Simulation summary

FrCuAm2S4 in Cmcm by r²SCAN+rVV10 -> centroid of the occupied S 3p PDOS (EF = 0) -3.00 eV